Simulation summary

With r2SCAN with HSE06 band edges, we obtain for substitutional magnesium on the yttrium site (MgY) in tetragonal yttrium niobate in I41/a, No. 88 (Δμ at the growth limit of lowest defect ΔHf) a formation energy with Fermi level at valence band top (charge +1) of 1.26 eV and a formation energy with Fermi level at valence band top (charge -1) of 3.47 eV.